Computed values

## hexagonal Se8 Ti3 W1 (space group P-6m2)
HSE06+D3(BJ) results
remark: doubtful: it includes the strain energy of another functional's geometry
ΔE_f: -0.99 eV atom⁻¹